compound  space group  system  method  remark  result  measured
titanium diphosphide  P6/mmm, hexagonal  -  r2SCAN meta-GGA  -  density of states within about 0.2 eV of the Fermi level 0.682 states/eV per atom; mean Fermi velocity 5.611 10⁵ m/s  -
Ca3 Ge1 S4  R3m, rhombohedral  -  a calculation of effective masses (r²SCAN on HSE06's structure, without spin-orbit coupling)  -  hole mass in the lightest direction 0.20 mₑ; hole mass in the heaviest direction 0.28 mₑ; holes' distance to the next band at their edge 2.66 eV; electrons' least distance to the next band, among the states near their edge 0.40 eV; holes' least distance to the next band, among the states near their edge 2.54 eV; greatest mass of either carrier in any direction in r2SCAN 0.34 mₑ  -
tin ruthenium selenide SnRuSe  Pmn2_1, orthorhombic  element: Sn  PBEsol, harmonic  -  root-mean-square displacement of Sn along one axis at 298 K by PBEsol 0.072 Å  -
CuAgC6I2  R3m  -  r²SCAN+rVV10  -  calculated band gap 0.00 eV  -
Fe-Pt-Pd-Ni compound Fe3Pt3PdNi5  Pm, monoclinic  -  r2SCAN meta-GGA  -  density of states within about 0.4 eV of the Fermi level 0.643 states/eV per atom; spin polarisation near the Fermi level -54.17 %; largest spin moment on one atom 3.379 μB  -
sodium zinc arsenide NaZnAs  P4/nmm, tetragonal  -  PET-OMAD-S (machine-learned potential)  -  shear modulus (Hill average) 22.62 GPa; Young's modulus (Hill average) 57.05 GPa; elastic constant C11 89.65 GPa; elastic constant C12 17.94 GPa; elastic constant C13 20.42 GPa; elastic constant C33 64.75 GPa  -
rubidium tungsten molybdenum sulfide RbWMo2S3  Pm, monoclinic  -  r²SCAN+rVV10  -  volume 21.9 Å³ per atom  -
PdSiS3  Pmma  -  derived from a calculation of effective masses (r²SCAN on HSE06+D3's structure, without spin-orbit coupling)  -  hole mass in the lightest direction within the layers in r2SCAN 0.52 mₑ; ratio of the heaviest to the lightest hole mass within the layers in r2SCAN 4.2  -
Ti-Cu-In compound Ti2CuIn  I4/mmm, tetragonal  -  MACE-MPA-0 (machine-learned potential)  -  lowest optical phonon at the zone centre (negative if imaginary) 103.4 cm⁻¹  -
digallium pentatelluride  I4/m, tetragonal  -  r²SCAN, of the electrons alone, at long wavelengths  -  birefringence 0.643; refractive index 3.610  -
F5 Li1 Si1  C2/c, monoclinic  -  r2SCAN meta-GGA  -  electronic permittivity 1.91  -
thorium titanate  C2/m, monoclinic  -  r2SCAN meta-GGA  -  density 6.07 g/cm³; energy above competing phases 0 meV/atom; cohesive energy 7.21 eV/atom  density = 6.08 g/cm³ (β, brannerite, single crystal, from lattice constants, X-ray)
Ba2 O6 Sr1 Te1  R-3, rhombohedral  -  HSE06 hybrid DFT  -  energy of formation -2.37 eV per atom  -
tetragonal spinel lithium zinc niobate  P4_322, tetragonal  -  r²SCAN+rVV10  -  density 4.99 g/cm³; energy above competing phases 1 meV/atom; cohesive energy 5.57 eV/atom  -
Bi2 Cl1 O4 Y1  P4/mmm, tetragonal  -  HSE06 hybrid DFT  -  net moment 0.00 μB per atom  -
strontium copper oxychloride  I4/mmm, tetragonal  -  rev-vdW-DF2  -  density 4.62 g/cm³; energy above competing phases -20 meV/atom; states at Fermi level 0.12 per eV per atom  -
bismuth(III) sulfide  Pnma, orthorhombic  -  HSE06 hybrid DFT  -  calculated band gap 1.87 eV  Bi2S3 (orthorhombic, Pnma): band gap = 1.3 eV
titanium vanadium boride TiVB2  P4/mmm, tetragonal  on the lattice of TiVC2  DFT (PBEsol)  -  lowest optical phonon at the zone centre (negative if imaginary) 257.4 cm⁻¹; resistivity from phonons at 300 K (in the basal plane) 5.032 μΩ cm; resistivity from phonons at 300 K (along c) 5.033 μΩ cm; electron-phonon coupling constant λ 0.267; electrons' mean free path at 300 K 17.11 nm  -
germanium telluride  Cmc2_1, orthorhombic  -  r²SCAN+rVV10  -  density 6.21 g/cm³; energy above competing phases 33 meV/atom; cohesive energy 3.32 eV/atom  GeTe (R3m): density = 6.2 g/cm³ (approximate), cohesive energy = 589 kJ/mol (heats of formation)
LiMnPdSi  F-43m  -  r2SCAN meta-GGA  -  net moment 1.01 μB per atom  -
TlAg2PS4  I-42m  -  r²SCANh  -  energy of formation -0.39 eV per atom  -
Na-Ti-Ni-Bi compound NaTi2Ni3Bi3  Imm2, orthorhombic  -  r2SCAN meta-GGA  -  energy of formation -0.30 eV per atom  -
ordered SrTe0.25S0.75  Pm-3m, cubic  -  SCAN  -  calculated band gap 2.61 eV  -
Au-Sc-Zn compound AuScZn2  Fm-3m, cubic  on the lattice of AuAgZn2  r2SCAN meta-GGA  without LO-TO splitting  top optical phonon 264 cm⁻¹  -